DFT results

Compound; Space group; System; Method; Remark; Result; experiment
In2O3; Pbca; -; r²SCAN shifted to the HSE06 gap; -; "refractive index in the long-wavelength limit 2.04; optical permittivity ε_opt 4.16; 589 nm refractive index 2.11; birefringence in the long-wavelength limit 0.019; optical birefringence at 589 nm 0.020; photon energy at which the direct absorption coefficient reaches 1 μm⁻¹ 3.03 eV"; "In2O3 (bixbyite, Ia-3): electronic permittivity 4.6; In2O3 (cubic, Tl2O3 type, Ia-3): refractive index 2.08 (at 589.3 nm)"
Dy2BC; C2/m; -; r²SCAN with the coupling to phonons; -; γ (r2SCAN, with SOC correction if any) 5.06 mJ/(mol K²); -
ZnAlAsS; R3m; substitutional Si on the Al site; r²SCAN with HSE06 band edges; -; "donor level (1+/0) above Ev 2.24 eV; donor level (1+/0) below Ec 0.03 eV"; -
Sn4S5; I4/m; -; r²SCAN+rVV10; -; average volume per atom 24 A^3/atom; -
Ba3Ge2Bi; Pmc21; -; DFT-r2SCAN; -; formation energy -0.8 eV atom⁻¹; -
Sc4Ga3Al; Pmm2; -; DFT-r2SCAN; -; "maximum ρλ over the transport axes 28.7 ×10⁻¹⁶ Ω m²; charge-current spin polarization Pj 16 %"; -
α-quartz-type GaAsO4; -; substitutional Si on the Ga site, defect formation energy minimized over growth conditions; r²SCAN with HSE06 band edges; -; "E_form at the VBM (q = +1) -2.77 eV; E_form at the VBM (q = -1) 6.43 eV"; -
CrSbSe3; Pnma; T = 300 K; r²SCAN+rVV10; -; "intragranular κ_lat along the a axis (grain size 100 nm) 0.91 W/mK; lattice thermal conductivity κL of an individual 100 nm crystallite along the b axis 3.5 W/mK; phonon thermal conductivity in the c direction inside one 100 nm grain 0.63 W/mK"; -
Zr2Rh3Al9; C2/c; -; DFT-r2SCAN; -; average volume per atom 16 A^3/atom; -
SnO2; Ibam; P = 6 GPa; DFT (LDA); -; lowest optical-branch frequency at the BZ center (negative for an imaginary mode) 90.86 cm-1; -
LaMoN3; Ama2; -; DFT-r2SCAN; -; "Bader volume averaged over La sites 20.4 Å3; Bader volume averaged over Mo sites 11.3 Å3; Bader volume averaged over N sites 16.6 Å3"; -
SO3; P-421c; P = 4 GPa; rev-vdW-DF2; -; conduction-band effective mass 0.74 mₑ; -
C10H18CdN4O8; C2/m; -; r²SCAN+rVV10; -; energy spacing of the two uppermost valence bands 0.33 eV; -
Bi2Cu2O2TeS; P4mm; holes; r²SCAN + SOC; The undoped crystal's own electrons and holes change the coefficient by 10 μV/K or more up to 10²⁰ per cm³ at 300 K, up to 10²⁰ at 600 K and up to 10²¹ at 900 K, and the second set's often at heavier doping and lower temperature too. Those values hang on the gap, and on giving electrons and holes the same relaxation time. r2SCAN usually makes a gap too narrow. HSE06 gives these bands a gap of 0.27 eV; "thermopower at 600 K for a doping level of 1e+18 cm⁻³ 29 μV K⁻¹; thermopower at 600 K for a doping level of 1e+19 cm⁻³ 43 μV K⁻¹; thermopower at 600 K for a doping level of 1e+20 cm⁻³ 150 μV K⁻¹; thermopower at 600 K for a doping level of 1e+21 cm⁻³ 120 μV K⁻¹"; -
Pd3CuSe6; R3; substitutional Ni on the Pd site (site 1 of 3), 1 out of 12; BEEF-vdW; -; density of states within about 0.4 eV of the Fermi energy 0.508 states/eV per atom; -
HfCuSn; P63mc; -; DFT-r2SCAN; -; "⟨q_Bader⟩(Hf) 1.29 e; ⟨q_Bader⟩(Cu) -0.58 e; ⟨q_Bader⟩(Sn) -0.72 e"; -